formula	space group	case	method	result
C15H9F5N2O3	P-1	-	r2SCAN+rVV10	average QTAIM charge of C 0.37 e; average QTAIM charge of H 0.11 e; average QTAIM charge of O -0.74 e; average QTAIM charge of N -0.48 e; average QTAIM charge of F -0.67 e
černýite (copper cadmium tin sulfide)	-	T = 300 K	r2SCAN meta-GGA	frequency ω at which the normalized cumulative κ$_{L}$ reaches 50% 36 cm-1; frequency ω at which the normalized cumulative κ$_{L}$ reaches 90% 79 cm-1
monoclinic Cd$_{2}$Na$_{3}$O$_{6}$Sb	C2/m	-	r2SCAN meta-GGA	incompressibility 93 GPa
rhombohedral CuPdSr$_{6}$	R-3	-	r2SCAN meta-GGA	bulk modulus 16.9 GPa
BeGaAsTe	Pmn21	-	HSE06 hybrid DFT	calculated energy band gap 2.21 eV
tetragonal La$_{2}$PbSe	I4$_{1}$/amd	-	r2SCAN+rVV10	bare Drude plasma energy 1.56 eV; lowest plasmon energy 10.85 eV; solar absorptance of an opaque sample 60 %; visible light transmittance of a 10 nm film 42 %; width of the energy range where the principal components of Re ε differ in sign 0.00 eV; mean imaginary part of the interband dielectric function from 800 to 2500 nm 18
rhombohedral ErNaS$_{2}$	R-3m	T = 300 K	r2SCAN meta-GGA	lattice thermal conductivity κ$_{L}$ of an individual 100 nm crystallite along the a axis 4.2 W/m-K; b-axis κ$_{ph}$ within one 100 nm crystallite 4.2 W/m-K; phonon thermal conductivity in the c direction inside one 100 nm grain 1.1 W/m-K
Zn(0001) in contact with MoB(112)	-	-	r2SCAN+rVV10	reversible work per unit area to separate the interface into two free surfaces 2.16 J/m2; effective work of adhesion min(W$_{sep}$, 2γ_metal) 1.15 J/m2; Young's contact angle 0 degrees; equilibrium interfacial distance d$_{0}$ 2.00 Å